Compound  Space group  System  Theory  Remark  Result
cubic CaF6Pu  Fm-3m, no. 225  -  r2SCAN  -  electron DOS effective mass 19 m_0; NC (300 K) 2.1e+21 cm⁻³; energy difference from the first conduction band to the next with the same spin 0.00 eV; separation between the spin-up and spin-down conduction band minima 1.61 eV; m*_DOS,h 35 m_0; effective density of states in the valence band at 300 K 5.3e+21 cm⁻³
PdV2Se2S4  C2/m  -  r²SCAN+rVV10  -  elastic stiffness C44 20.3 GPa; elastic stiffness C55 18.3 GPa; elastic stiffness C66 13.1 GPa; elastic stiffness C15 1.4 GPa; elastic stiffness C25 4.1 GPa; elastic stiffness C35 23.4 GPa
Ti3Y gate electrode on amorphous Al2O3  -  -  r2SCAN  a learned potential made the glass  vacuum work function of the separated metal slab 2.95 eV; W_sep (unrelaxed) 4.07 J/m^2
orthorhombic Ge6IrY2  Cmce, no. 64  iridium-193 Mössbauer spectra  r2SCAN  -  Ir IS vs. Ir metal -0.08 mm/s
Y6RuI10  P-1  neutral Ru-on-I antisite (site 2 of 5), 34-atom cell, from the pure elements  r2SCAN  -  E_form 4.5 eV
tetragonal AgAlCu2Se4  I-42m, no. 121  -  r2SCAN  -  shear modulus μ 11.2 GPa; Young's modulus 31.7 GPa; Poisson's ratio ν 0.42; mass density 5.37 g/cm^3; hydrostatic bulk modulus 67.0 GPa; A^U 3.4
tetragonal AuCu2Zn  P4/mmm, no. 123  -  PBEsol  -  DOS within ~0.2 eV of EF 0.304 states/eV per atom; ⟨vF⟩ 9.009 10⁵ m/s; modulus of rigidity (Hill average) 45.04 GPa; VRH Young's modulus 123.3 GPa; C11 192.8 GPa; C12 133.1 GPa
Ca3Al2N4  C2/c  -  Boltzmann equation in r²SCAN  -  relative coherence contribution to the lattice thermal conductivity at 300 K (BTE, r2SCAN) 9.89 %; lattice thermal conductivity anisotropy ratio κ_max/κ_min at 300 K (BTE, r2SCAN) 1.29; 300 K lattice thermal conductivity (LTC) in the lowest-κ direction from r2SCAN Boltzmann transport calculations 5.20 W/(m K); average phonon linewidth-to-frequency ratio at 300 K from the Boltzmann transport equation with r2SCAN 1.77 %; average lattice thermal conductivity at 300 K from the Boltzmann transport equation with r2SCAN 5.80 W/(m K); mean phonon thermal conductivity κph at 300 K and 20 nm grain size calculated with the r2SCAN functional 2.79 W/(m K)
rhombohedral Hf2Sc2Zr  R-3m, no. 166  -  r2SCAN  -  unscreened free-carrier plasma energy ħω_p 3.04 eV; lowest of the three principal unscreened plasma energies 2.09 eV; lowest plasmon energy ħω_pl 15.18 eV; −ε′/ε″ (633 nm) 0.24; solar absorptance of an opaque sample 40 %; visible light transmittance of a 10 nm film 31 %
monoclinic AsSe2  C2/m, no. 12  electrons in the conduction band  r²SCAN + SOC  The undoped crystal's own electrons and holes change the coefficient by 10 μV/K or more up to 10¹⁹ per cm³ at 900 K, and the second set's often at heavier doping and lower temperature too. Those values hang on the gap, and on giving electrons and holes the same relaxation time. r2SCAN usually makes a gap too narrow. HSE06 gives these bands a gap of 1.08 eV  peak thermoelectric power factor per relaxation time at 300 K 5.9 ×10¹⁰ W/(m K² s); peak thermoelectric power factor per relaxation time at 600 K 19 ×10¹⁰ W/(m K² s); peak thermoelectric power factor per relaxation time at 900 K 36 ×10¹⁰ W/(m K² s)
orthorhombic GeIrPtSi  Pmn21, no. 31  -  PET-OMat-S (machine-learned potential)  -  lowest zone-center optical phonon frequency (negative if imaginary) 60.61 1/cm
Li2CdSiSe3Te  Cm  -  HSE06  -  average volume per atom 25 Å3/atom